Mg<sub>3</sub>Te<sub>2</sub>Se (space group Cc, monoclinic) was studied in AMSET without the carriers' screening of phonons (r2SCAN's bands fitted to HSE06's, with spin-orbit coupling), where its Fröhlich scattering fraction for electrons in the impurity-free crystal at 600 K equals 96 %, its AMSET peak σS² along the most favourable axis divided by σS² along the least favourable axis at equal n-type doping and 600 K equals 1.2, its peak n-type thermoelectric power factor S²σ at 600 K along the most favorable axis, from AMSET equals 6.0 μW/(cm K²), its electrical conductivity at an electron concentration of 10¹⁹ cm⁻³ and 600 K (AMSET) equals 94 S/cm and its AMSET-calculated mobility at 600 K for an electron concentration of 10¹⁹ cm⁻³ equals 59 cm2/V·s.
Within AMSET without the carriers' screening of phonons (r2SCAN's bands fitted to HSE06's, with spin-orbit coupling), Pb<sub>7</sub>Bi<sub>4</sub>Te<sub>13</sub> (space group P-1, triclinic) (temperature: 600, bands: hse06, carriers: electrons, doping: 19) is found to have a Fröhlich scattering fraction for electrons in the impurity-free crystal at 600 K of 90 %, a Fröhlich scattering rate for electrons in the pristine material at 600 K of 83.3 per ps and a S (AMSET, n<sub>e</sub> = 10¹⁹ cm⁻³, T = 600 K) of -281 μV/K.